Simulation summary

Ga3AlSbAs3 (space group No. 38) / LDA / Ga3AlSb4–Ga3AlAs4 mixing energy (Amm2 endmembers as reference) 41.16 meV/atom